We ran PBEsol on orthorhombic Ga3BNP3 (Amm2) and found that its lowest optical phonon at the zone centre (negative if imaginary) is 94.38 cm⁻¹.
When orthorhombic cesium peroxide (Cmce) (+1.5% [010] uniaxial strain) is calculated with GAM, the lowest optical phonon at the zone centre (negative if imaginary) is 30.01 cm⁻¹, the mean electronic relative permittivity is 3.224 and the long-wavelength refractive index (mean over directions) is 1.796.
We ran r²SCAN on tetragonal TaNb5Fe2 (I4/mmm) and found that its lowest optical phonon at the zone centre (negative if imaginary) is 131.6 cm⁻¹.
We ran HSE06 on cubic Na3TeF (Pm-3m) and found that its lowest optical phonon at the zone centre (negative if imaginary) is 107.8 cm⁻¹.